Simulation summary

With HSE06 hybrid DFT, we obtain for Sc$_{4}$PAsBi$_{2}$ (P2/m) a min. optical phonon freq. at Γ (imag. as negative) of 70.51 1/cm.

With r2SCAN meta-GGA, we obtain for Ca$_{3}$Ga$_{5}$ (P2$_{1}$/m) a unit-cell edge length a of 4.428 angstrom, a unit cell dimension b of 14.94 angstrom and a c-axis lattice parameter of 5.792 angstrom.

Calculations on PtRh3Se8 (C2/m) with r2SCAN+rVV10 yield an average Bader volume of Pt of 17.7 Å³, an average Bader volume of Rh of 15.4 Å³ and an average Bader volume of Se of 21.5 Å³.

Calculations on RaSiAs$_{2}$ (I$\bar{4}$2d) with r2SCAN + SOC yield a r2SCAN band gap with spin-orbit coupling of 0.88 eV.

With MACE-MPA-0 (machine-learned potential), we obtain for CuBC$_{4}$N$_{4}$ (P$\bar{4}$3m) a min. optical phonon freq. at Γ (imag. as negative) of 106.0 1/cm.

With OFR2, we obtain for Zr$_{6}$RhGa (F4$_{1}$32) a calculated E$_{gap}$ of 0.00 eV.

Calculations on Sn on Al's site in wurtzite AlN (P63mc) with r2SCAN with HSE06 band edges yield a PL band width W(300 K) for hole capture by the -1 state of 0.67 eV.

Calculations on Sr$_{2}$MnHfO$_{6}$ (P4/mmm) with r2SCAN+U yield a principal EFG component V$_{zz}$ at the Sr site of 0.156 ×10²¹ V/m², a η of the EFG at Sr of 0.00, a Sr quadrupolar coupling constant C$_{Q}$ (absolute value) of 1.15 MHz, a maximum strontium nuclear quadrupole resonance (NQR) frequency of 0.192 MHz, a principal EFG component V$_{zz}$ at the Mn site of -10.7 ×10²¹ V/m² and a η of the EFG at Mn of 0.00.

Calculations on CsRb3Cd2Pb2 (Pm) with HSE12s (remark: doubtful: it includes the strain energy of another functional's geometry) yield an excess enthalpy over a mechanical mixture of Cmcm Cs$_{2}$CdPb and Cmcm Rb$_{2}$CdPb of 0.540 meV per atom.

Calculations on Zr$_{4}$CuAs (P4/mcc) with r2SCAN meta-GGA yield a principal EFG component V$_{zz}$ at the Zr site of 4.97 ×10²¹ V/m², a η of the EFG at Zr of 0.27, a Zr quadrupolar coupling constant C$_{Q}$ (absolute value) of 21.1 MHz, a maximum zirconium nuclear quadrupole resonance (NQR) frequency of 6.26 MHz, a principal EFG component V$_{zz}$ at the Cu site of 3.36 ×10²¹ V/m² and a η of the EFG at Cu of 0.00.

Calculations on LiInHfBr$_{6}$ (P$\bar{3}$1c) with r2SCAN+rVV10 yield an In 5s PDOS per atom integrated over occupied states of 1.9, a centroid of the occupied In 5s PDOS (E$_{VBM}$ = 0) of -2.45 eV, an In 5p PDOS per atom integrated over occupied states of 0.8, a Hf 5d PDOS per atom integrated over occupied states of 2.5, a Br 4p PDOS per atom integrated over occupied states of 5.4 and a centroid of the occupied Br 4p PDOS (E$_{VBM}$ = 0) of -2.86 eV.

With r2SCAN+rVV10, we obtain for RbAg$_{3}$HfSe$_{4}$ (P$\bar{4}$3m) a centroid of the occupied Se 4p PDOS (E$_{VBM}$ = 0) of -2.43 eV.